trigonal GeSb4S7 (P-3m1) (+1.5% (0001) biaxial strain) was studied in r2SCAN+rVV10, where its volume equals 23.8 Å³ per atom.
Within r2SCAN, rhombohedral HfFeCu2 (R3m) is found to have a density of 10.78 g/cm³, an energy above competing phases of 99 meV/atom, a cohesive energy of 4.80 eV/atom and a states at Fermi level of 0.63 per eV per atom.
monoclinic C11H18O3S2 (P2_1) was studied in r2SCAN+rVV10, where its electron mass (along b) equals 1.6 m_e, its electron mass (at 2° from the normal to the bc plane) equals 1.9 m_e and its electron mass (at 2° from c) equals 2.3 m_e.
Within HSE06, trigonal Hf(SeO4)2 (P-3m1) is found to have an electronic permittivity of 3.00, a refractive index of 1.73, a birefringence of 0.061, a reflectance below the gap of 0.072 and an electronic polarisability of 15.2 Å³ per formula unit.